First-principles data

Within r²SCAN shifted to the HSE06 gap, CaIn2F8 in C2/m is found to have a long-wavelength limit of the optical refractive index n∞ of 1.46, a high-frequency dielectric constant of 2.14, a n at 589 nm of 1.47, an optical birefringence (λ → ∞) of 0.026, a 589 nm birefringence of 0.027 and a νd of 81.